CaAg2Sn3 in P6/mmm was studied in HSEsol, where its density of states within about 0.2 eV of the Fermi energy equals 0.253 states/eV per atom, its VRH shear modulus G equals 11.44 GPa, its E_VRH equals 32.25 GPa, its elastic constant C11 equals 92.51 GPa, its elastic constant C12 equals 41.59 GPa and its elastic constant C13 equals 36.42 GPa.
Within r2SCAN+U+rVV10, Tl₂CrCl₄ in I4/mmm, tetragonal is found to have a Cr-site μ_spin magnitude (incl. SOC) of 3.49 Bohr magnetons and a total spin magnetic moment with spin-orbit coupling of 4.00 μB per formula unit.
Ba₂Pt₃AgIn₄ in P4̄m2, tetragonal was studied in r²SCAN, where its unscreened intraband plasma energy equals 3.93 eV, its lowest of the three principal unscreened plasma energies equals 3.05 eV, its lowest plasmon energy ħω_pl equals 10.37 eV, its quasi-static Q_LSPR (−ε_1/ε_2) at 633 nm equals 0.49, its solar absorptance of an opaque sample equals 37 % and its luminous transmittance T_lum for a 10 nm thin film equals 33 %.
indium monoselenide (0001) [P6₃/mmc] grown on hexagonal lithium phosphide (0001) was studied in r2SCAN+rVV10 with HSE06 band edges, where its ΔE_v (InSe relative to Li₃P) equals -0.93 eV and its ΔE_c (InSe relative to Li₃P) equals -1.10 eV.
Within r2SCAN + SOC, negative charge carriers (e⁻) in FeTa₂S₆ in Cm, monoclinic (remark: The undoped crystal's own electrons and holes change the coefficient by 10 μV/K or more up to 10¹⁸ per cm³ at 900 K, and the second set's often at heavier doping and lower temperature too. Those values hang on the gap, and on giving electrons and holes the same relaxation time. r2SCAN usually makes a gap too narrow) is found to have a peak relaxation-time-normalized power factor at room temperature of 30 ×10¹⁰ W/(m K² s), a peak relaxation-time-normalized power factor at 600 K of 46 ×10¹⁰ W/(m K² s) and a peak relaxation-time-normalized power factor at 900 K of 52 ×10¹⁰ W/(m K² s).
Within PBEsol+D3(BJ), Mg₃HgS₄ in P4̄3m, cubic (at a pressure of 2 GPa) is found to have an atomic volume of 22.3 Å3/atom.
Within r²SCAN, NbZn₂In in P4/mmm, tetragonal is found to have a shear modulus G of 76.5 GPa, a Young's modulus E of 191 GPa, a Poisson's ratio of 0.25, a mass density of 8.43 g/cm³, a bulk modulus −V(∂P/∂V) of 125 GPa and a universal anisotropic index of 0.04.
Negative charge carriers (e⁻) in La₂O₃ in R3̄c, rhombohedral was studied in HSE06 + SOC, where its Seebeck coefficient (1e+18 cm⁻³ doping, 300 K) equals -420 uV/K, its Seebeck coefficient (1e+19 cm⁻³ doping, 300 K) equals -228 uV/K, its Seebeck coefficient (1e+20 cm⁻³ doping, 300 K) equals -79 uV/K and its Seebeck coefficient (1e+21 cm⁻³ doping, 300 K) equals -49 uV/K.
Within r²SCAN, Fe₂Co₅AlB₂ in P4/mbm, tetragonal is found to have a B 2p orbital occupancy per atom of 2.7 and an occupied B 2p band center relative to the Fermi level of -4.91 eV.
Within r²SCAN, Co₂Ni₉Zn in P4/mmm, tetragonal is found to have an atomic volume of 10.7 Å3/atom.
Within r²SCAN, ZrCu₆Al₆ in Immm, orthorhombic is found to have an average Bader volume of Zr of 15.7 Å³, an average Bader volume of Cu of 16.4 Å³ and an average Bader volume of Al of 10.9 Å³.
Within r²SCAN, LaZn₂Sb₂ in Cmcm, orthorhombic is found to have a total DOS at the Fermi energy calculated with SOC of 0.36 per eV per atom.
D023 Cu₃Zn in I4/mmm, tetragonal was studied in r²SCAN, where its Cu 3d orbital occupancy per atom equals 9.8, its occupied Cu 3d band center relative to the Fermi level equals -3.22 eV, its Zn 3d orbital occupancy per atom equals 10 and its occupied Zn 3d band center relative to the Fermi level equals -7.71 eV.
Within r2SCAN+U, BiCrSnO₆ in P4₂nm, tetragonal is found to have a √⟨u²⟩ per Cartesian component for Bi at 0 K of 0.026 Å, a √⟨u²⟩ per Cartesian component for Cr at 0 K of 0.035 Å, a √⟨u²⟩ per Cartesian component for Sn at 0 K of 0.030 Å and a √⟨u²⟩ per Cartesian component for O at 0 K of 0.055 Å.
K3Sn5Cl3F10 in Cmcm was studied in r2SCAN+rVV10, where its m*_h,∥c equals 1.6 mₑ and its effective mass of holes in the a direction equals 4.3 mₑ.
Within r2SCAN+U and HSE06, NiW3(PO4)6 in P1 is found to have a frequency of the highest polar LO mode of 1322 cm^-1.